DFT results

Within HSE06, antisite Cd on the Te sublattice in zinc blende cadmium telluride (space group F-43m, #216) is found to have a ZPL (h⁺ capture at q = +1) of 1.08 eV, a reorganization energy for hole capture by the q = +1 defect of 0.52 eV, an avg. phonon energy (h⁺ capture at q = +1) of 11 meV, a Huang–Rhys factor S (lower bound, hole capture, q = +1) of 47.4, a classical barrier height Eb for nonradiative h⁺ capture at q = +1 of 0.15 eV and a vertical emission energy for radiative hole capture by the +1 state of 0.56 eV. Within BEEF-vdW, Al1 As1 In2 Sb2 (space group F222, #22) (uniaxial strain ∥ [001]: +1%) is found to have a D(E) averaged from about 0.2 eV below to about 0.2 eV above EF of 0.408 states/eV per atom. Al1 La2 O6 Sc1 (space group R-3, #148) was studied in r²SCAN, where its volumetric mass density equals 6.14 g/cm³, its energy relative to competing phases equals 19 meV per atom and its crystal binding energy relative to isolated atoms equals 6.96 eV per atom. SrZr2As3 (space group P-3m1) was studied in the RPA on formation and cohesion (on r2SCAN's orbitals), where its E_coh (RPA) equals 4.90 eV per atom. Within r²SCAN, W in dilute solid solution in Au2 U1 (space group P6/mmm, #191) (remark: it replaces U) is found to have an enthalpy of solution at saturation of 2.17 eV, a ΔV of -3.9 Å³ per solute atom and an impurity moment μ_imp of 0.6 Bohr magnetons. Sc1 Te6 Tl3 Y2 (space group C2/m, #12) was studied in r2SCAN+rVV10, where its me* equals 0.81 mₑ. Within r²SCAN, Gd1 N7 Ra1 Si4 (space group P63mc, #186) is found to have a conduction-band density-of-states effective mass of 0.31 mₑ, a NC (300 K) of 4.4e+18 per cm³, a separation between the lowest conduction band and the next one of the same spin of 0.46 eV, an opposite-spin CB edge relative to the overall CB minimum of 0.06 eV, an effective mass of a hole (m*h) of 2.2 mₑ and a hole DOS mass mdh of 3.7 mₑ. Ca1 O12 P3 Sn1 Ti1 (space group R3c, #161) was studied in r2SCAN+U, where its P 3p orbital occupancy per atom equals 1.0, its centre of gravity of the occupied P 3p states with respect to the top of the valence band equals -7.65 eV, its O 2p orbital occupancy per atom equals 5.0 and its centre of gravity of the occupied O 2p states with respect to the top of the valence band equals -5.37 eV.